{"formula": "ZrVI6", "sg": "P-31m", "xc": "rev-vdW-DF2", "conventional cell volume [Å³]": 293.2, "number of atoms in the cell": 8}
{"formula": "Hf2TiMoN4", "sg": "P4mm", "xc": "r2SCAN meta-GGA", "unit cell volume (Z = 1) [Å³]": 86.47, "volume per atom [Å³]": 10.81}